Simulation summary

With r2SCAN+rVV10, we obtain for tetragonal Ba2PdUO6 (space group I4/m, No. 87) a volume of 15.5 Å³/atom. Calculations on monoclinic Sn3Se2S (space group P2_1/m, No. 11) with vdW-DF-cx yield a volume of 25.2 Å³/atom.